Simulation summary

1. RbVN2 (space group Fd-3m): GGA-PBEsol unit cell volume (Z = 8) 557.7 Å³
2. rhombohedral AgRhS₂ (space group R-3m): r²SCAN unit cell volume (hexagonal axes) 232.0 Å³, number of atoms in the cell 12
3. triclinic BaPb₂(SO₄)₃ (space group P1): r²SCAN unit cell volume 987.1 Å³, number of atoms in the cell 72
4. tetragonal SnCdS₂ (space group P4mm): rev-vdW-DF2 unit cell volume 97.56 Å³, number of formula units Z 1
5. trigonal RuCoCu₂ (space group P3m1): GGA-PBEsol unit cell volume (Z = 1) 47.15 Å³
6. hexagonal Hf₄MoN₃ (space group P6₃/mmc): r²SCAN unit cell volume 215.5 Å³, number of formula units Z 2
7. orthorhombic Co₂SbAsO₆ (space group Cmcm): PBE+U unit cell volume (Z = 4) 541.6 Å³, volume per atom 13.54 Å³
8. tetragonal LaIn₅I₈ (space group I-4): r2SCAN+rVV10 unit cell volume 1069 Å³, number of formula units Z 2, volume per atom 38.17 Å³
9. tetragonal TbNi₂Ge₂ (space group I4/mmm): r²SCAN unit cell volume 159.2 Å³, number of formula units Z 2, volume per atom 15.92 Å³
10. trigonal TiW₂ (space group P-3m1): PET-MAD-S 1.6 (machine-learned potential) unit cell volume 47.92 Å³, number of atoms in the cell 3
11. tetragonal copper(I) selenide (Cu₂Se) (space group P42₁2): r²SCAN unit cell volume 114.1 Å³, number of formula units Z 2
12. trigonal Au₂TiF₆ (space group P-31m): HSE (remark: doubtful: it relaxed to a cell whose proportions differ from the given one's by over 8%) unit cell volume 135.5 Å³, number of atoms in the cell 9